Crystal; Space group; Case; Theory; Remark; Result
sodalite-type Li4Be3(PO4)3Cl; -; -; r²SCAN; signs depend on the cell's orientation; piezoelectric strain coefficient (d14) 1.8 pC/N
Sr2FeSbO6; I4/m, No. 87; -; r2SCAN+U; -; "field gradient Vzz (Sr) -3.58 ×10²¹ V/m²; field gradient's asymmetry (Sr) 0.00; quadrupole coupling size (Sr) 26.4 MHz; highest NQR line (Sr) 4.40 MHz; field gradient Vzz (Fe) 0.71 ×10²¹ V/m²; field gradient's asymmetry (Fe) 0.00"
ordered SrZnSn0.5Si0.5; P-6m2, No. 187; -; r²SCAN; -; states at Fermi level with spin-orbit coupling 0.22 per eV per atom
Cu5Ge (copper germanide); R32, No. 155; (01-12) face; r²SCAN; -; surface energy 1.38 J/m²